Crystal & Symmetry & Functional & Result \\
\hline
VCuNi & P$\bar{6}$m2, #187 & HSE & lowest optical phonon frequency at Γ (imaginary shown as negative) -187.8 1/cm \\
KLaF4 & P4/mmm & r²SCAN & lowest optical phonon frequency at Γ (imaginary shown as negative) 124.0 1/cm; κ$_{l}$,avg (300 K) 5.123 W/(m K); lattice thermal conductivity perpendicular to the c axis at room temperature 6.339 W/(m K); c-axis lattice thermal conductivity at room temperature 2.690 W/(m K); κ$_{l}$,avg (300 K, no isotope scattering) 5.128 W/(m K) \\